Calculated properties

At the HSE06 level, BaReO₃ in No. 194 shows a computed smallest direct gap of 2.49 eV, a mass per unit volume of 9.18 g cm⁻³ and an energy above the lowest-energy combination of other phases of 32 meV per atom.

At the HSE06 level, RbNa2H3 in Immm shows a computed energy gap of 4.06 eV.

At the r2SCAN+rVV10 level, K2S in P63/mmc shows an elastic stiffness constant C11 of 46.9 GPa, an elastic stiffness constant C12 of 33.8 GPa, an elastic stiffness constant C13 of 9.5 GPa, an elastic stiffness constant C33 of 31.0 GPa and an elastic stiffness constant C44 of 15.5 GPa.

According to r2SCAN with HSE06 band edges, a vacant Sr site (VSr) in Sr₂YAg₅S₆ in No. 12 (remark: further charges may be stable) has a (0/2-) level relative to the valence band maximum of 0.32 eV and a (0/2-) level's depth below the conduction band minimum of 1.97 eV.

According to MACE-MPA-0 (machine-learned potential), CaHgPH in No. 186 has a wavenumber of the lowest-lying optical phonon at the Brillouin zone centre (negative if imaginary) of 44.65 cm-1.

According to HSE06, CaFe₄(PO₄)₄ in No. 2 has a computed energy gap of 1.69 eV.

According to r2SCAN, BiPtScO₆ in No. 102 has a principal component of the electric field gradient at the bismuth site of 15.6 ×10²¹ V/m², an asymmetry parameter of the electric field gradient at Bi of 0.59, an abs(CQ) for Bi of 160 MHz, a highest-frequency Bi NQR line of 25.8 MHz, a principal component of the electric field gradient at the scandium site of 2.41 ×10²¹ V/m² and an asymmetry parameter of the electric field gradient at Sc of 0.83.

According to r2SCAN+rVV10, Ag₂Cu₂TiTe₄ in No. 121 (+1.5% biaxial strain in the (001) plane) has a mean atomic volume of 26.4 Å³/atom.

According to HSE06, Ac₂CuCoO₆ in No. 12 has a computed energy gap of 1.22 eV.

According to r2SCAN with HSE06 band edges, Sr vacancy in SrSnO3 in Imma (in the growth that favours it most) (remark: The perfect crystal gains by a distortion that a defect or a carrier set off in another calculation, so it is probably unstable at 0 K, and these numbers are for the undistorted form) has a formation energy (EF = Eg/2) of 2.84 eV.

According to r2SCAN, Mo₂Cr₃C₂ in No. 12 has a magnetic moment on the molybdenum atom of -0.06 Bohr magnetons.

At the r2SCAN+rVV10 level, CaGe5Br12 in C2/m shows an occupation n_4s per Ge atom of 2.0, a centroid of the occupied Ge 4s PDOS (E_VBM = 0) of -6.02 eV, an occupation n_4p per Ge atom of 1.6, an occupation n_4p per Br atom of 5.3 and a centroid of the occupied Br 4p PDOS (E_VBM = 0) of -2.25 eV.

According to HSE06, Si on Hf's site next to Sr on Hf's site in HfO2 in Pca21 (remark: some electrons of Si_Hf–Sr_Hf(-4) may be the host's own) has a metastable (3-/4-) level relative to the valence band maximum of 5.28 eV and a metastable (3-/4-) level's depth below the conduction band minimum of 0.81 eV.

According to r2SCAN+rVV10, yttrium diboride (101̄0) [P6/mmm]/bismuth telluride (0001) [R3̄m] has a smallest cross-interface atomic separation of 2.88 Å.

At the r2SCAN level, Sr₆N₃Br₂F in No. 164 shows a ΔE_hull of 6 meV per atom, a cohesive energy (E_coh) of 4.09 eV per atom and a mass per unit volume of 4.58 g cm⁻³.

At the r2SCAN+rVV10 level, boron arsenide (110) [F4̄3m]/arsenic triselenide (010) [P2₁/c] shows a work of separation of 0.30 J/m², a smallest cross-interface atomic separation of 2.11 Å and a dipole-induced potential shift at the interface of 0.63 eV.